WO2F (P3121) | DFT-r2SCAN | total spin moment per formula unit 0.00 μB
tetragonal Rb<sub>2</sub>Li<sub>4</sub>Ba<sub>3</sub>H<sub>11</sub> (#139) | DFT-PBE | net magnetic moment 0.00 μB/formula unit
Zr2TcAl (P4/mmm) | DFT-r2SCAN | magnetic moment per formula unit 0.00 μB
hexagonal W<sub>4</sub>TiC<sub>5</sub> (#187) | DFT-r2SCAN (remark: doubtful: two programs disagree under PBEsol; other calculations of this phase find no net moment) | magnetic moment per formula unit 0.59 μB
filled ice Ic (H<sub>2</sub>·H<sub>2</sub>O) (#92) | DFT-r2SCAN | net magnetic moment 0.00 μB per formula unit
orthorhombic CuInSeS (#24) | DFT-HSE06 | total magnetic moment 0.00 μB per formula unit
rhombohedral HfZr<sub>3</sub>Cr<sub>2</sub>Mn<sub>6</sub> (#160) | DFT-r2SCAN (remark: doubtful; another spin order may be lower) | net moment per formula unit 6.36 μB
orthorhombic Lu<sub>7</sub>Pd<sub>6</sub> (#25) | r2SCAN+rVV10 (remark: the magnetic order is undecided) | net moment per formula unit 0.00 μB
Ni13FeO14 (C2/m) | r2SCAN+U | magnetic moment 0.00 μB/formula unit
orthorhombic MnGaB (#47) | DFT-r2SCAN | total spin moment 0.00 μB/formula unit
Li4PdIrO6 (C2) | DFT-r2SCAN | magnetic moment 1.00 μB per formula unit
K2MgTa2O7 (R-3m) | DFT-HSE06 | magnetic moment 0.00 μB/formula unit